DFT results

Within r²SCAN, Y10Ga3Bi3 in P-62m, No. 189 (remark: the magnetic order is undecided) is found to have a magnetic moment per formula unit of 0.93 μB. Within r2SCAN+U, V4SiO9 in Pc is found to have a magnetic moment per formula unit of 0.00 μB. Within HSE06+D3(BJ), hexagonal gadolinium sesquioxide in P-3m1, No. 164 (remark: other calculations of this phase find no net moment) is found to have a total magnetic moment per formula unit of 14.0 μB. Within r2SCAN+rVV10, LiGdZn2N16H32Cl8 in P2/m, No. 10 (remark: the magnetic order is undecided) is found to have a magnetic moment per formula unit of 7.00 μB. ZrTiN2I2 in Pmm2 was studied in r2SCAN+rVV10, where its net magnetic moment equals 0.00 μB per formula unit. Within HISS, VPdGe in P-62m (remark: not the ground state) is found to have a net magnetic moment of 2.40 μB/formula unit. Within r²SCAN, Mg2PdSb in F-43m, No. 216 is found to have a magnetic moment of 0.00 μB/formula unit. Within PBE0, AlB2-type chromium diboride in P6/mmm, No. 191 is found to have a net moment per formula unit of 2.32 μB.